Simulation summary

B1 NaF; r2SCAN+D4; volume of the unit cell (8 atoms) 95.03 Å³
Mg$_{6}$LuSc (space group P$\bar{6}$m2); rVV10; volume of the conventional unit cell (8 atoms) 186.5 Å³; volume per atom 23.31 Å³
LaPt$_{2}$Ag$_{2}$ (space group Fmmm); r2SCAN+D3(BJ); cell volume V 409.9 Å³; number of atoms in the cell 20
orthorhombic perovskite BaTiO$_{3}$; HSE06; volume of the conventional unit cell 129.5 Å³; number of atoms in the cell 10